First-principles data

monoclinic InGa₃Al₂Te₆ in Cm, No. 8
functional: rev-vdW-DF2
volume of the unit cell: 760.6 Å³
number of atoms in the cell: 24
volume per atom: 31.69 Å³

cubic Cu₂AuSn in F4̄3m, No. 216
functional: r²SCAN
volume of the unit cell: 255.9 Å³
number of formula units Z: 4

Fe2P in P-62m
functional: LAK
volume of the unit cell: 112.0 Å³
number of formula units Z: 3

tetragonal Hg₃Al in I4/mmm, No. 139
functional: SevenNet-l3i5 (machine-learned potential)
remark: doubtful: it relaxed to a cell whose proportions differ from the given one's by over 8%
volume of the unit cell (8 atoms): 191.7 Å³

orthorhombic Sr₃Al₂SnGe in Imm2, No. 44
functional: GGA-PBEsol
volume of the unit cell (14 atoms): 409.1 Å³
volume per atom: 29.22 Å³

cubic Ba₂CaUO₆ in Fm3̄m, No. 225
functional: GGA-PBEsol
volume of the unit cell: 645.2 Å³
number of formula units Z: 4

Ca2Ir3Al in R-3m
functional: r²SCAN
volume of the unit cell (hexagonal axes, Z = 3): 320.0 Å³
volume per atom: 17.78 Å³

trigonal InGaSiTeSe in P3m1, No. 156
functional: r²SCAN
volume of the unit cell: 288.4 Å³
number of atoms in the cell: 10

Ba12SrAu7 in R-3
functional: r²SCAN
volume of the unit cell (hexagonal axes, 60 atoms): 2857 Å³
volume per atom: 47.62 Å³

tetragonal BaRh₈Ga₆Bi₂ in P4/nmm, No. 129
functional: r²SCAN
volume of the unit cell (34 atoms): 589.6 Å³

monoclinic Ca₂LaSbO₆ in P2₁/c, No. 14
functional: r²SCAN
volume of the unit cell: 280.0 Å³
number of atoms in the cell: 20

monoclinic ordered PtPdGe₀.₅Si₁.₅ in Pm, No. 6
functional: GGA-PBE
volume of the unit cell (8 atoms): 125.5 Å³

rhombohedral La₂IrAg in R3m, No. 160
functional: PET-OMat-S (machine-learned potential)
volume of the unit cell (hexagonal axes, Z = 3): 354.4 Å³

cubic AlSb
functional: MACE-MPA-0 (machine-learned potential)
volume of the unit cell (Z = 4): 239.3 Å³

tetragonal CdPbAs₂ in I4̄2d, No. 122
functional: r²SCAN
volume of the unit cell (16 atoms): 480.1 Å³

triclinic Bi₂₅O₂₄Cl₂₇ in P1, No. 1
functional: r2SCAN+rVV10
volume of the unit cell (76 atoms): 1597 Å³

triclinic KCdSbBrCl₅ in P1, No. 1
functional: r²SCAN
volume of the unit cell: 285.7 Å³
number of formula units Z: 1

triclinic SiGe₃As₄O₂ in P1, No. 1
functional: GGA-PBEsol
volume of the unit cell: 206.6 Å³
number of formula units Z: 1

tetragonal Ti₂Si in I4/mcm, No. 140
functional: r²SCAN
volume of the unit cell (Z = 4): 185.0 Å³
volume per atom: 15.42 Å³

rhombohedral GaAl₄Sb₅ in R3m, No. 160
functional: PET-MAD-S 1.6+D3(BJ) (machine-learned potential)
volume of the unit cell (hexagonal axes): 868.7 Å³
number of formula units Z: 3
volume per atom: 28.96 Å³

cubic La₃Cd in Pm3̄m, No. 221
functional: GGA-PBEsol
volume of the unit cell: 122.0 Å³
number of formula units Z: 1

trigonal BaIrPtO₆ in P312, No. 149
functional: OFR2
volume of the unit cell (Z = 1): 136.4 Å³

Li2Be2AsSb in P-6m2
functional: PET-MAD-S 1.6 (machine-learned potential)
volume of the unit cell: 106.4 Å³
number of atoms in the cell: 6

Cd2Ge3TeS5 in Cc
functional: r²SCAN
volume of the unit cell: 1179 Å³
number of atoms in the cell: 44

cubic ZrCoZnIn in F4̄3m, No. 216
functional: GGA-PBEsol
volume of the unit cell: 253.3 Å³
number of atoms in the cell: 16
volume per atom: 15.83 Å³

Ga7Hf8N8S2Cl4 in P-3
functional: r2SCAN+rVV10
volume of the unit cell: 986.0 Å³
number of atoms in the cell: 58
volume per atom: 17.00 Å³

La2Zr2O7 in Fd-3m
functional: r²SCAN
volume of the unit cell (88 atoms): 1264 Å³

LiSn2As3O12 in Cmm2
functional: r2SCAN+rVV10
volume of the unit cell (36 atoms): 363.6 Å³

orthorhombic Sr₂MgP₂ in Cmc2₁, No. 36
functional: r2SCAN+rVV10
volume of the unit cell (Z = 4): 533.0 Å³
volume per atom: 26.65 Å³

CsCl-type TlI in Pm-3m
functional: AM05
volume of the unit cell (Z = 1): 73.98 Å³

trigonal MgPb₂ZnTe₄ in P3m1, No. 156
functional: r²SCAN
volume of the unit cell: 305.6 Å³
number of formula units Z: 1

tetragonal Ga₂NSb in P4̄m2, No. 115
functional: optB88-vdW
volume of the unit cell (4 atoms): 80.71 Å³